Calculated properties

kyanite (Al2SiO5) [P-1, #2], temperature: 300, grain: 20
functional: Boltzmann equation in PBEsol
average phonon thermal conductivity at 300 K from Boltzmann transport with the PBEsol functional: 22.08 W/m-K
PBEsol Boltzmann-transport lattice thermal conductivity κl along the lowest-κ direction at 300 K: 20.29 W/m-K
ratio of highest to lowest directional lattice thermal conductivity at 300 K from the Boltzmann transport equation with PBEsol: 1.25
PBEsol-BTE average phonon linewidth normalized by frequency at 300 K: 0.81 %
relative contribution of phonon coherences to the lattice thermal conductivity at 300 K (BTE, PBEsol): 3.73 %
directionally averaged κL at 300 K for 20 nm grains from the PBEsol phonon BTE: 6.43 W/m-K
observed: thermal conductivity = 14.18 W/(m K) (kyanite, 295 K)

Sr4PtAs2 [I-42d, #122], temperature: 300
functional: Boltzmann equation in PBEsol
average phonon thermal conductivity at 300 K from Boltzmann transport with the PBEsol functional: 1.01 W/m-K
PBEsol Boltzmann-transport lattice thermal conductivity κl along the lowest-κ direction at 300 K: 0.94 W/m-K
ratio of highest to lowest directional lattice thermal conductivity at 300 K from the Boltzmann transport equation with PBEsol: 1.23
PBEsol-BTE average phonon linewidth normalized by frequency at 300 K: 2.66 %
relative contribution of phonon coherences to the lattice thermal conductivity at 300 K (BTE, PBEsol): 22.49 %

MgAl2GeN4 [Pmn21], temperature: 300
functional: Boltzmann equation in PBEsol
average phonon thermal conductivity at 300 K from Boltzmann transport with the PBEsol functional: 78.91 W/m-K
PBEsol Boltzmann-transport lattice thermal conductivity κl along the lowest-κ direction at 300 K: 74.39 W/m-K
ratio of highest to lowest directional lattice thermal conductivity at 300 K from the Boltzmann transport equation with PBEsol: 1.09
PBEsol-BTE average phonon linewidth normalized by frequency at 300 K: 0.32 %
relative contribution of phonon coherences to the lattice thermal conductivity at 300 K (BTE, PBEsol): 0.23 %